Within PBEsol+DMFT, Fe7Pt (space group P4/mmm, no. 123) is found to have a largest persistent d-electron local moment in the paramagnet of 2.072 Bohr magnetons and a max. instantaneous d moment of 2.516 Bohr magnetons.
Sr3Zn2Si4 (space group C2/m, no. 12) was studied in DFT (r2SCAN), where its Re ε_r at 633 nm wavelength equals 11 and its Im(ε) at 633 nm equals 12.